As measured, CuInTe2 (I-42d) has a thermal conductivity of 4.9 W/(m K) (chalcopyrite, 300 K). According to HSE06, chalcopyrite copper indium telluride (temperature: 300) has a lattice thermal conductivity along c at 300 K by the Boltzmann equation in HSE06 of 7.01 W/(m K).